orthorhombic Ge₂IrY (space group Immm, #71) by DFT-r2SCAN -> formation energy -0.88 eV/atom
Ag3AsSe4 (space group Pmn21) by r2SCAN+rVV10 -> gap slope with pressure 21.5 meV/GPa, computed gap slope with log volume -0.93 eV, computed least direct gap slope with log volume -2.48 eV, hydrostatic bulk modulus 43.1 GPa
Pb2CrO5 (space group C2/m) by DFT-r2SCAN -> elastic constant (C46) 1.9 GPa
Zn2N (space group P-6m2) by DFT-r2SCAN -> formation energy 0.01 eV/atom